First-principles data

Q: What does LDA give for ordered Cd2PdGa0.5Al0.5 [No. 187] ((0001) plane strained biaxially by +2.4%)?
A: The density of states within about 0.2 eV of the Fermi energy is 0.251 states/eV per atom.